DFT results

HSE06+D3 gives InZnAsS in R3m, No. 160 a magnetic moment per formula unit of 0.00 μB.